DFT results

[r2SCAN+U] Rb2NaCrF6 (Fm-3m): unit cell volume (40 atoms) = 592.0 Å³
[PET-MAD-S 1.6 (machine-learned potential)] In2BSb3 (Imm2, no. 44): unit cell volume (12 atoms) = 339.1 Å³
[DFT (PBEsol)] AuGeSb (P213, no. 198): unit cell volume (Z = 4) = 261.5 Å³
[MACE-MPA-0 (machine-learned potential)] BiPb2TaO6 (Pmm2): unit cell volume (10 atoms) = 177.4 Å³, volume per atom = 17.74 Å³
[DFT (r2SCAN)] ZnB2S4 (I-4, no. 82): unit cell volume = 219.7 Å³, number of formula units Z = 2
[DFT (r2SCAN)] Mg2ScBiO6 (R3, no. 146): unit cell volume (hexagonal axes, 30 atoms) = 346.1 Å³, volume per atom = 11.54 Å³
[DFT (r2SCAN)] Sr2Pt2In (Immm): unit cell volume (Z = 2) = 252.2 Å³, volume per atom = 25.22 Å³
[PBE+U] tetragonal strontium titanate: unit cell volume = 247.3 Å³, number of atoms in the cell = 20